AgCSO3F3 in R-3; r²SCAN+rVV10 shifted to the HSE06 gap; refractive index in the long-wavelength limit 1.58; optical permittivity ε<sub>opt</sub> 2.51; index of refraction n for 589 nm light 1.60; Δn (long-wavelength limit) 0.036; double refraction for 589 nm light 0.035; Abbe number (ν<sub>d</sub>) 60
Pd4AuSe8 in F-43m; r²SCAN; N(E<sub>F</sub>) including spin-orbit coupling 0.46 per eV per atom